Calculated properties

## monoclinic Cu₂HgSiTe₃Se (space group Cm), F_Te, Wyck. 2a, frac. coords. 0.64 0 0.21
r2SCAN+rVV10 with HSE06 band edges results
remark: further charges may be stable
(+/-) transition level above the valence band: 0.44 eV
(+/-) transition level below the conduction band: 0.26 eV

## WO3 (space group P31m)
r2SCAN results
remark: no self-trapped carrier was found
self-trapping energy EST for electrons: 0.00 eV